## Hg2WMoN4 (P-6m2, #187)
r2SCAN results
volume of the conventional unit cell: 104.3 Å³
number of atoms in the cell: 8
volume per atom: 13.03 Å³

## In (Fm-3m)
PET-OMat-S (machine-learned potential) results
volume of the conventional unit cell: 110.1 Å³
number of atoms in the cell: 4

## GaAl5P3As3 (Pmm2)
r2SCAN results
volume of the conventional unit cell: 259.4 Å³
number of atoms in the cell: 12
volume per atom: 21.62 Å³

## BeHg5Te6 (Cm, #8)
PBEsol results
volume of the conventional unit cell (24 atoms): 768.0 Å³

## Gd2CN2O2 (P-3m1, #164)
PBEsol results
volume of the conventional unit cell (Z = 1): 99.73 Å³
volume per atom: 14.25 Å³

## Li2Ni2SbO6 (C222_1, #20)
PBE+U results
volume of the conventional unit cell: 473.0 Å³
number of formula units Z: 4

## Li2HgSiS3Se (Cc, #9)
HSE06 results
volume of the conventional unit cell (Z = 4): 697.0 Å³
volume per atom: 21.78 Å³

## B2 silver monochloride
PBEsol results
volume of the conventional unit cell: 37.37 Å³
number of formula units Z: 1
volume per atom: 18.68 Å³

## MgMnP (P4/nmm, #129)
LDA results
remark: doubtful: it relaxed to a cell whose proportions differ from the given one's by over 8%
volume of the conventional unit cell: 82.12 Å³
number of formula units Z: 2

## CuReO4 (I-4)
r2SCAN results
volume of the conventional unit cell (12 atoms): 274.3 Å³

## BaCd2Sb2 (P-3m1, #164)
LDA results
volume of the conventional unit cell (Z = 1): 151.4 Å³
volume per atom: 30.28 Å³

## CaNbNO2 (P4mm, #99)
SevenNet-l3i5 (machine-learned potential) results
volume of the conventional unit cell: 71.58 Å³
number of formula units Z: 1

## Sn3C5 (P-43m, #215)
PET-OMat-S (machine-learned potential) results
volume of the conventional unit cell: 105.0 Å³
number of atoms in the cell: 8
volume per atom: 13.12 Å³

## BaPtZn2Si (I4mm)
BLYP results
volume of the conventional unit cell: 227.2 Å³
number of atoms in the cell: 10

## Ce2NAs (R-3m, #166)
PBEsol results
volume of the conventional unit cell (hexagonal axes, 12 atoms): 237.4 Å³
volume per atom: 19.79 Å³

## HfRuRhIn (F-43m)
WC results
volume of the conventional unit cell: 263.1 Å³
number of formula units Z: 4

## Ba3BiO (Pm-3m)
r²SCAN+rVV10 results
volume of the conventional unit cell: 158.5 Å³
number of formula units Z: 1
volume per atom: 31.70 Å³

## Ti2Nb3CN4 (P-6m2, #187)
MS-PBEl results
volume of the conventional unit cell (10 atoms): 106.4 Å³
volume per atom: 10.64 Å³

## 2-manganese tetraphosphide
PBE results
volume of the conventional unit cell: 148.3 Å³
number of atoms in the cell: 10

## Cs2InScS4 (P-3m1, #164)
r2SCAN results
volume of the conventional unit cell (Z = 1): 211.5 Å³
volume per atom: 26.44 Å³

## TiCo5 (P-62m)
PET-OMat-S (machine-learned potential) results
volume of the conventional unit cell (Z = 1): 68.19 Å³

## Cu2InGaO4 (P-3m1, #164)
LDA results
volume of the conventional unit cell: 96.56 Å³
number of formula units Z: 1
volume per atom: 12.07 Å³

## CaMgSe2 (P4/mmm, #123)
WC results
volume of the conventional unit cell: 92.19 Å³
number of formula units Z: 1

## FrNa2Cu3P2 (R-3m, #166)
HSE06 results
volume of the conventional unit cell (hexagonal axes): 580.9 Å³
number of atoms in the cell: 24

## Ti2TaMo3 (Cmm2)
EAM (force field) results
volume of the conventional unit cell (Z = 2): 199.0 Å³

## Ti4Mn4Al (Pmma, #51)
PBEsol results
volume of the conventional unit cell (Z = 4): 470.5 Å³

## LuHfNi4 (F-43m)
r2SCAN results
volume of the conventional unit cell: 332.9 Å³
number of atoms in the cell: 24

## BaGa2GeSe6 (P1)
r²SCANh results
volume of the conventional unit cell: 272.5 Å³
number of atoms in the cell: 10

## Mn5Ir4Pd (P4/mmm)
PBE results
volume of the conventional unit cell: 136.2 Å³
number of formula units Z: 1

## SrIn2 (I4_1/amd, #141)
PET-MAD-S 1.6 (machine-learned potential) results
volume of the conventional unit cell (Z = 4): 385.5 Å³

## AlPa2TaN6 (P21/c)
r2SCAN results
volume of the conventional unit cell: 236.6 Å³
number of atoms in the cell: 20

## perovskite YRuO3
MACE-MPA-0 (machine-learned potential) results
volume of the conventional unit cell (Z = 4): 234.6 Å³
volume per atom: 11.73 Å³